Computed values

formula & symmetry & functional & result \\
\hline
Ta3RhAl2C & Fd-3m & r²SCAN & volume of the unit cell 1596 Å³; number of atoms in the cell 112; volume per atom 14.25 Å³ \\
Sc5Ge3 & P6_3/mcm & HSE & unit cell volume (16 atoms) 321.1 Å³; volume per atom 20.07 Å³ \\
Cd3ZnS2Te2 & R3m & r²SCAN+rVV10 & volume of the conventional unit cell (hexagonal axes) 672.1 Å³; number of formula units Z 3 \\
Au2VSb & I4/mmm & r²SCAN+rVV10 & unit cell volume 147.3 Å³; number of atoms in the cell 8 \\
In3Al3PAs5 & Cm & PET-MAD-S 1.6 (machine-learned potential) & unit-cell volume (24 atoms) 602.1 Å³ \\
Ti2N2Se & P6_3/mmc & r²SCAN & unit cell volume (Z = 2) 127.8 Å³; volume per atom 12.78 Å³ \\
Ba2CoAl & R3m & LDA & cell volume (hexagonal axes, Z = 3) 385.9 Å³ \\
Mn7Fe & Im-3m & r²SCAN & unit-cell volume 219.2 Å³; number of formula units Z 2 \\